Simulation summary

formula  space group  method  remark  result
ScRu₄Ga₄  I4/mmm  r2SCAN  the magnetic order is undecided  total magnetic moment 2.09 μB/formula unit
Li2PrSb2  P4/nmm  r2SCAN+rVV10  4f moments left out  magnetic moment per formula unit 0.00 μB
C15 ZrFe2  Fd-3m  PW91  -  net moment 2.86 μB/formula unit
LiPN2  I-42d  r2SCAN+rVV10  -  total magnetic moment 0.00 μB per formula unit
Th₂AsO₅F  P-1  r2SCAN+rVV10  -  magnetic moment per formula unit 0.00 μB
La₈CuNi₃O₁₆  C2/m  r2SCAN+U  the magnetic order is undecided  magnetic moment 1.00 μB/formula unit
KCu3Ni3Sc(P2O7)4  P2  r2SCAN+U  the magnetic order is undecided  magnetic moment per formula unit 1.00 μB
Ti₂VIr  Fm-3m  LAK  -  total spin moment 1.97 μB per formula unit
Ca₃IrIn₅  P-62m  r2SCAN  -  total magnetic moment 0.00 μB per formula unit
TbGa₃  P6₃/mmc  r2SCAN  4f moments left out  magnetic moment per formula unit 0.00 μB
MnBe₃  P4/mmm  r2SCAN  -  net moment per formula unit 0.00 μB
Fe₂CuNi  P3m1  LAK  another spin order may be lower  magnetic moment per formula unit 6.31 μB
LiSH  P4/nmm  vdW-DF-cx  -  total magnetic moment 0.00 μB/formula unit
V₂SiC  P6₃/mmc  r2SCAN  -  net moment per formula unit 0.00 μB
Zr₃AsSe₃  Pm-3m  r2SCAN  -  net moment 0.00 μB/formula unit
MnZrO₃  R-3  r2SCAN  -  magnetic moment 0.00 μB per formula unit